{"compound": "ZnBeTe2", "space_group": "#122", "method": "HISS", "computed energy band gap [eV]": 3.02}
{"compound": "Al4P3Sb", "space_group": "P3m1", "method": "r2SCAN", "volume [A^3/atom]": 22.6}
{"compound": "CdCr2C", "space_group": "#8", "system": "spiral magnetic structure, 120° turn angle", "method": "r2SCAN", "remark": "doubtful", "max. atomic spin moment m_s [μB]": 1.897, "energy relative to the ferromagnetically initialized state [meV per Cr atom]": -87.01}
{"compound": "Au2O6S", "space_group": "#7", "method": "HSE06", "computed E_g (direct) [eV]": 2.68, "computed E_gap with SO coupling [eV]": 2.61, "computed E_g^dir (with SOC) [eV]": 2.65}